orthorhombic InSbO4 [Cmmm]
functional: r2SCAN+rVV10
magnetic moment: 0.00 μB per formula unit

monoclinic Be15Au22Ir10 [P2/m]
functional: r2SCAN meta-GGA
total spin moment: 0.00 μB/formula unit